DFT results

MoNbRe2 in C2/m
functional: SevenNet-0 (machine-learned potential)
volume of the conventional unit cell (8 atoms): 128.3 Å³

Al2WO6 in P-31m
functional: DFT (r2SCAN)
volume of the conventional unit cell: 83.70 Å³
number of formula units Z: 1

TiIrO4 in P2_1/c
functional: DFT (PBEsol)
volume of the conventional unit cell: 115.2 Å³
number of formula units Z: 2
volume per atom: 9.601 Å³

HoScCF2 in P3m1
functional: DFT (r2SCAN)
volume of the conventional unit cell (Z = 1): 65.75 Å³

half-Heusler VCoGe
functional: DFT (r2SCAN)
volume of the conventional unit cell: 163.6 Å³
number of formula units Z: 4

Zr4Co4Si7 in I4/mmm
functional: DFT (r2SCAN)
volume of the conventional unit cell: 836.4 Å³
number of atoms in the cell: 60

Al2PbSnO6 in P4/mmm
functional: SevenNet-l3i5 (machine-learned potential)
volume of the conventional unit cell (10 atoms): 139.9 Å³

PbH3BrClF in Pnma
functional: r2SCAN+rVV10
volume of the conventional unit cell: 574.1 Å³
number of atoms in the cell: 28
volume per atom: 20.50 Å³

CdMg2Sb2 in P-3m1
functional: PW91
volume of the conventional unit cell (5 atoms): 138.7 Å³

RbBrF2 in P6_3/mmc
functional: vdW-DF3-opt2
volume of the conventional unit cell (Z = 2): 214.0 Å³

MoAl2 in I4/mmm
functional: r2SCAN+rVV10
volume of the conventional unit cell: 90.60 Å³
number of formula units Z: 2

Ca3ZnF8 in Cmmm
functional: PET-MAD-S 1.6 (machine-learned potential)
volume of the conventional unit cell: 303.2 Å³
number of formula units Z: 2
volume per atom: 12.63 Å³